Simulation summary

| Formula | Space group | Functional | Result |
|---|---|---|---|
| MgHg2S3 | I-4m2 | PBE | volume of the unit cell (12 atoms) 311.5 Å³ |
| trigonal In₆NP₅ | P3m1, no. 156 | PET-MAD-S 1.6 (machine-learned potential) | unit cell volume (Z = 1) 286.6 Å³; volume per atom 23.88 Å³ |
| cubic ThMnNi₄ | F-43m, no. 216 | r2SCAN | volume of the unit cell 341.5 Å³; number of atoms in the cell 24 |
| rhombohedral ZnSnN₂ | R3m, no. 160 | r2SCAN | unit cell volume (hexagonal axes, 12 atoms) 163.6 Å³; volume per atom 13.63 Å³ |
| rhombohedral Lu₂ZrB₆ | R-3m, no. 166 | PBE | volume of the conventional unit cell (hexagonal axes) 291.7 Å³; number of formula units Z 3 |
| monoclinic Ti₃TaZn | C2/m, no. 12 | r2SCAN | unit cell volume 337.0 Å³; number of formula units Z 4 |
| rhombohedral CsAlS₂ | R-3m, no. 166 | LAK | conventional cell volume (hexagonal axes, Z = 3) 283.7 Å³ |
| monoclinic Na₂PbThSe₄ | P2/m, no. 10 | r2SCAN+rVV10 | unit cell volume (Z = 1) 219.9 Å³; volume per atom 27.49 Å³ |
| KGaTe2 | I4/mcm | r2SCAN+rVV10 | cell volume V (16 atoms) 503.2 Å³ |
| double perovskite Sr₂NiMoO₆ | I4/m, no. 87 | r2SCAN+U | volume of the unit cell (Z = 2) 244.0 Å³; volume per atom 12.20 Å³ |
| tetragonal KFe₂O₄ | I-4, no. 82 | r2SCAN+U | unit cell volume (14 atoms) 226.2 Å³ |
| orthorhombic Zr₄TiO₁₀ | Immm, no. 71 | r2SCAN+D3(BJ)-ATM | unit cell volume 317.4 Å³; number of formula units Z 2; volume per atom 10.58 Å³ |
| CoNi2Ga | P4/mmm | LDA | cell volume (Z = 1) 42.58 Å³; volume per atom 10.64 Å³ |
| monoclinic Hf₃ZrSe₆Te₂ | P2/m, no. 10 | vdW-DF-C09 | unit cell volume (12 atoms) 309.4 Å³ |
| trigonal Ni₄Al₄SnSi | P3m1, no. 156 | PBE | unit cell volume 142.7 Å³; number of formula units Z 1 |
| tetragonal TaPt₂Ni | I-4m2, no. 119 | PBEsol | cell volume V (8 atoms) 114.7 Å³ |
| Nb5Ge | P2/m | PBEsol | cell volume (6 atoms) 102.0 Å³; volume per atom 17.01 Å³ |
| orthorhombic WCo₂B | Cmcm, no. 63 | r2SCAN | unit cell volume 161.0 Å³; number of formula units Z 4; volume per atom 10.06 Å³ |
| cubic Be₅Pt | F-43m, no. 216 | PBEsol | cell volume (24 atoms) 209.6 Å³ |
| monoclinic Sn₃Ge₂S₂Se₈ | Cm, no. 8 | r2SCAN+D3(BJ) | unit-cell volume 731.7 Å³; number of formula units Z 2; volume per atom 24.39 Å³ |
| orthorhombic Ag₆Cu | Immm, no. 71 | EAM (force field) | unit-cell volume (14 atoms) 231.0 Å³ |
| Tl2Te5 | I4/m | PET-OMAD-S (machine-learned potential) | cell volume 474.6 Å³; number of formula units Z 2 |
| hexagonal ZrPt₃Si₂ | P6/mmm, no. 191 | r2SCAN | conventional cell volume (6 atoms) 96.90 Å³; volume per atom 16.15 Å³ |
| Li3CrF6 | R3 | r2SCAN+U | volume of the unit cell (hexagonal axes, Z = 3) 290.7 Å³ |
| trigonal BeCd₂Hg₃Te₆ | P3m1, no. 156 | r2SCAN | unit cell volume (Z = 1) 399.0 Å³; volume per atom 33.25 Å³ |
| hexagonal LaYO₃ | P-6m2, no. 187 | r2SCAN+D3(BJ) | unit cell volume 102.7 Å³; number of formula units Z 1 |
| rhombohedral RaPdF₆ | R-3m, no. 166 | r2SCAN | unit-cell volume (hexagonal axes, Z = 3) 366.9 Å³ |
| rhombohedral Co₃S₈ | R-3, no. 148 | r2SCAN | unit cell volume (hexagonal axes) 494.7 Å³; number of atoms in the cell 33 |
| orthorhombic SrCoOSe | Cmcm, no. 63 | SevenNet-l3i5 (machine-learned potential) | unit cell volume 304.6 Å³; number of atoms in the cell 16; volume per atom 19.04 Å³ |
| orthorhombic LaAg₅Cd₇ | Imm2, no. 44 | r2SCAN | unit cell volume (26 atoms) 543.4 Å³ |
| SrHfO3 | Pnma | optB88-vdW | conventional cell volume 275.8 Å³; number of atoms in the cell 20 |
| hexagonal VSiC₂ | P6₃mc, no. 186 | PET-OMat-S (machine-learned potential) | cell volume V (8 atoms) 88.61 Å³; volume per atom 11.08 Å³ |